Ga3Te3I (Pnma) by r2SCAN+rVV10 → energy above the convex hull 0.0 meV atom⁻¹, E_coh 3.05 eV atom⁻¹, ρ 5.31 g/cm3, formation energy with SOC -0.457 eV atom⁻¹
cubic Tl2AgRhF6 (Fm-3m, cubic) by DFT (r2SCAN) → energy above the convex hull 0.0 meV atom⁻¹, E_coh 3.57 eV atom⁻¹, ρ 7.47 g/cm3, formation energy with SOC -1.760 eV atom⁻¹
monoclinic C6H4AgNO2 (P21/c, monoclinic) by r2SCAN+rVV10 → energy above the convex hull 268 meV atom⁻¹, E_coh 5.17 eV atom⁻¹, ρ 2.73 g/cm3
monoclinic Na2Y2PaS6 (C2/m, monoclinic) by r2SCAN+rVV10 → energy above the convex hull 46 meV atom⁻¹, E_coh 5.35 eV atom⁻¹, ρ 3.96 g/cm3, formation energy with SOC -2.051 eV atom⁻¹
monoclinic Ga6GeTe10 (C2, monoclinic) by r2SCAN+rVV10 → energy above the convex hull 6 meV atom⁻¹, E_coh 3.12 eV atom⁻¹, ρ 5.54 g/cm3, formation energy with SOC -0.332 eV atom⁻¹
Cs2Rb2OI2 (I4/mmm) by r2SCAN+rVV10 → energy above the convex hull 0.0 meV atom⁻¹, E_coh 2.82 eV atom⁻¹, ρ 4.01 g/cm3, formation energy with SOC -1.536 eV atom⁻¹
monoclinic Gd2Cu(SeO3)4 (P21/c, monoclinic) by r2SCAN+U → energy above the convex hull 0.0 meV atom⁻¹, ρ 5.26 g/cm3
double perovskite Ba2CdReO6 by DFT (r2SCAN) → energy above the convex hull 0.0 meV atom⁻¹, E_coh 5.31 eV atom⁻¹, ρ 7.66 g/cm3, formation energy with SOC -2.332 eV atom⁻¹
cubic TiIrZnGa (F-43m, cubic) by DFT (r2SCAN) → energy above the convex hull 88 meV atom⁻¹, E_coh 4.60 eV atom⁻¹, ρ 10.86 g/cm3, formation energy with SOC -0.566 eV atom⁻¹
Ra3SrS4 (Cmmm) by r2SCAN+rVV10 → energy above the convex hull 33 meV atom⁻¹, E_coh 4.72 eV atom⁻¹, ρ 5.52 g/cm3, formation energy with SOC -2.307 eV atom⁻¹
Ag2PbCdF6 (P21/c) by DFT (r2SCAN) → energy above the convex hull 47 meV atom⁻¹, E_coh 3.42 eV atom⁻¹, ρ 6.77 g/cm3, formation energy with SOC -1.892 eV atom⁻¹
monoclinic ordered ZrBr1.5Cl1.5 (Pm, monoclinic) by r2SCAN+rVV10 → energy above the convex hull 9 meV atom⁻¹, E_coh 4.39 eV atom⁻¹, ρ 3.82 g/cm3